{"formula": "monoclinic ordered Mg0.75Cd0.25S0.75Se0.25", "sg": "Cm", "xc": "PBEsol", "polycrystalline longitudinal elastic wave velocity vl [km s⁻¹]": 4.985, "polycrystalline transverse sound velocity [km s⁻¹]": 2.309, "Debye temperature derived from elastic moduli [K]": 268.7}
{"formula": "monoclinic Rb3Sc3TeSe5", "sg": "Cm", "xc": "PBEsol", "polycrystalline longitudinal elastic wave velocity vl [km s⁻¹]": 4.007, "polycrystalline transverse sound velocity [km s⁻¹]": 2.324, "Debye temperature derived from elastic moduli [K]": 254.0}
{"formula": "Cr3Fe", "sg": "Pm-3n", "xc": "MEAM (force field)", "polycrystalline longitudinal elastic wave velocity vl [km s⁻¹]": 6.655, "polycrystalline transverse sound velocity [km s⁻¹]": 3.630, "Debye temperature derived from elastic moduli [K]": 519.6}
{"formula": "Ta2WN3", "sg": "Cm", "xc": "PBEsol", "polycrystalline longitudinal elastic wave velocity vl [km s⁻¹]": 6.603, "polycrystalline transverse sound velocity [km s⁻¹]": 3.821, "Debye temperature derived from elastic moduli [K]": 578.1}
{"formula": "orthorhombic Pt3AlNi4", "sg": "Pmm2", "xc": "PBEsol", "polycrystalline longitudinal elastic wave velocity vl [km s⁻¹]": 4.888, "polycrystalline transverse sound velocity [km s⁻¹]": 2.360, "Debye temperature derived from elastic moduli [K]": 339.1}
{"formula": "orthorhombic ordered Sr0.5Ca0.5Al2PtPb", "sg": "Amm2", "xc": "PBEsol", "polycrystalline longitudinal elastic wave velocity vl [km s⁻¹]": 3.832, "polycrystalline transverse sound velocity [km s⁻¹]": 2.005, "Debye temperature derived from elastic moduli [K]": 238.1}
{"formula": "cubic LaYCu2", "sg": "Fm-3m", "xc": "PET-OMat-S (machine-learned potential)", "polycrystalline longitudinal elastic wave velocity vl [km s⁻¹]": 3.710, "polycrystalline transverse sound velocity [km s⁻¹]": 1.823, "Debye temperature derived from elastic moduli [K]": 215.1}
{"formula": "orthorhombic Si2Ge3C", "sg": "Imm2", "xc": "SevenNet-l3i5 (machine-learned potential)", "remark": "doubtful: it relaxed to a cell whose proportions differ from the given one's by over 8%", "polycrystalline longitudinal elastic wave velocity vl [km s⁻¹]": 5.076, "polycrystalline transverse sound velocity [km s⁻¹]": 2.600, "Debye temperature derived from elastic moduli [K]": 329.8}